Computed values

| Crystal | Space group | Functional | Result |
|---|---|---|---|
| Li3Mg2NpS6 | C2/m | r²SCAN | magnitude of m_s(Np) with SOC 2.15 μ_B |
| RbCdPuBr6 | P-31c | r²SCAN+U | magnitude of m_s(Pu) with SOC 4.65 μ_B; net spin moment with SOC 4.86 μB per formula unit |
| RbK2IrO2 | Pnnm | r²SCAN | magnitude of m_s(Ir) with SOC 0.83 μ_B; magnitude of m_s(O) with SOC 0.27 μ_B |
| Ta3V2Ga3 | P6_3/mcm | r²SCAN | magnitude of m_s(V) with SOC 1.22 μ_B |
| Y2Co2SnGeC | Cm | r²SCAN | magnitude of m_s(Co) with SOC 0.78 μ_B |
| Mg3VIr4 | P4/mmm | r²SCAN | magnitude of m_s(V) with SOC 0.55 μ_B |
| LiCuPu2S5 | Cmc2_1 | r²SCAN | magnitude of m_s(Cu) with SOC 0.23 μ_B; magnitude of m_s(Pu) with SOC 4.28 μ_B; magnitude of m_s(S) with SOC 0.10 μ_B |
| Tl2RhNp3O12 | P1 | r²SCAN+U | magnitude of m_s(Rh) with SOC 0.48 μ_B; magnitude of m_s(Np) with SOC 0.93 μ_B |